Calculated properties

1. monoclinic BiHf2 [#12]: r2SCAN+D4 net magnetic moment 0.00 μB per atom
2. orthorhombic Ga2ZnBa6 [#71]: r²SCAN net magnetic moment 0.02 μB per atom
3. LaNpN3 [Pnma]: r²SCAN net magnetic moment 0.00 μB per atom
4. hexagonal CrHf6Te2 [#189]: r²SCAN net magnetic moment 0.00 μB per atom
5. monoclinic NbGaSbO5 [#14]: r2SCAN+rVV10 net magnetic moment 0.00 μB per atom
6. tetragonal Al3CoIr2 [#123]: r2SCAN-L net magnetic moment 0.07 μB per atom
7. Ta5FeRu6 [Immm]: r²SCAN net magnetic moment 0.00 μB per atom
8. monoclinic Sc2SeS2 [#12]: r²SCAN net magnetic moment 0.00 μB per atom
9. Fe14CoAl [Cmmm]: r²SCAN net magnetic moment 2.39 μB per atom
10. orthorhombic In11YN12 [#36]: r2SCAN+rVV10 net magnetic moment 0.00 μB per atom
11. cubic InPd2Mn [#225], biaxially strained by +2% in the (001) plane: r²SCAN net magnetic moment 1.11 μB per atom
12. orthorhombic Fe2AsP [#26]: r²SCAN net magnetic moment 0.00 μB per atom
13. rhombohedral PaCo2Ba2O6 [#166]: r2SCAN+U net magnetic moment 0.00 μB per atom
14. orthorhombic Ni3Co7 [#38]: r²SCAN net magnetic moment 1.51 μB per atom
15. monoclinic MnSe2I12 [#12]: r2SCAN+U+rVV10 net magnetic moment 0.30 μB per atom
16. orthorhombic FeIr3 [#63], biaxially strained by +2% in the (001) plane: N12 net magnetic moment 0.00 μB per atom
17. monoclinic U2PaTl3Te6 [#12]: r2SCAN+rVV10 net magnetic moment 0.00 μB per atom
18. orthorhombic RuSnBaO5 [#55]: HSE net magnetic moment 0.00 μB per atom
19. monoclinic Fe2Ta3Si [#6]: r²SCAN net magnetic moment 0.01 μB per atom
20. rhombohedral Al9CoRuTa [#146]: r²SCAN net magnetic moment 0.16 μB per atom
21. double perovskite FeNaCs2Cl6 [#225]: BLYP (remark: in its own antiferromagnetic order) net magnetic moment 0.00 μB per atom
22. monoclinic Np2CaSrO8 [#12]: r2SCAN+U net magnetic moment 0.00 μB per atom
23. orthorhombic CdCeTlTe3 [#63]: r2SCAN+rVV10 net magnetic moment 0.00 μB per atom
24. Cs14Rb4O7 [P-3]: r²SCAN net magnetic moment 0.00 μB per atom
25. rhombohedral VNaO2 [#166]: r2SCAN+U (remark: the magnetic order is undecided) net magnetic moment 0.00 μB per atom
26. orthorhombic Ir3Pd3PtFe [#25], lattice fixed to that of FePtPd3Ni3: GGA-PBEsol net magnetic moment 0.38 μB per atom
27. monoclinic Ti2In2O7 [#12]: r2SCAN+rVV10 net magnetic moment 0.00 μB per atom
28. BaAgF6 [P-1]: r²SCAN net magnetic moment 0.00 μB per atom
29. tetragonal PdNiCuO4 [#91]: r²SCAN net magnetic moment 0.14 μB per atom
30. cubic WRbCs2F6 [#225]: r2SCAN+U net magnetic moment 0.30 μB per atom
31. triclinic Sr2CoSe3O9 [#2]: r2SCAN+U net magnetic moment 0.00 μB per atom
32. Ni4CuAl3 [P4/mmm]: r²SCAN net magnetic moment 0.00 μB per atom